According to r²SCAN, Sr<sub>2</sub>PtAl in R3m (+1% [11-20] uniaxial strain) has a density of states within about 0.2 eV of the Fermi level of 0.776 states/eV per atom, a mean Fermi velocity of 4.471 10⁵ m/s, an energy relative to the unstrained cell of 0.455 meV/atom and a uniaxial stress, positive in tension of 0.298 GPa.